Computed values

When tetragonal NbSrO2N (P4mm) is calculated with r²SCAN shifted to the HSE06 gap, the onset of direct absorption at 1 per μm is 3.62 eV, the calculated onset above band gap is 0.62 eV, the onset of direct absorption at 10 per μm is 4.92 eV, the direct absorption at 589 nm is 0.00 per μm and the efficiency of an ideal solar cell 0.5 μm thick by direct absorption is 0.6 %.
We ran r2SCAN on hexagonal PbAgPr (P63mc) and found that its states at the Fermi level is 0.13 per eV per atom.
When GeTe(11-20) (R3m) on a ZnS(110) (F-43m) substrate is calculated with r²SCAN+rVV10 with HSE06 band edges, the valence offset (film less substrate) is 1.72 eV and the conduction offset (film less substrate) is -0.98 eV.
When tetragonal IrTi2Si2 (P4/mbm) is calculated with r2SCAN, the nearest neighbours (Si–Si) is 2.36 Å, the nearest neighbours (Ir–Si) is 2.37 Å and the nearest neighbours (Ti–Si) is 2.60 Å.
When monoclinic YSbSe3 (P21/m) is calculated with HSE06 + SOC, the undoped Seebeck coefficient with scattering by density of states (600 K) is -192 μV/K and the undoped Seebeck coefficient with scattering by density of states (900 K) is -235 μV/K.
We ran SCAN+rVV10 on Y2SiS (I41/amd) (remark: doubtful: it includes the strain energy of another functional's geometry) and found that its energy of formation is -1.66 eV/atom.
When Cs3Pa3US8 (R-3m) is calculated with r²SCAN+rVV10, the field gradient Vzz (Cs) is -14.1 ×10²¹ V/m², the field gradient's asymmetry (Cs) is 0.58, the quadrupole coupling size (Cs) is 1.17 MHz and the highest NQR line (Cs) is 0.241 MHz.
We ran HSE06 on monoclinic B3ON2F (Cm) and found that its calculated least direct gap is 6.55 eV.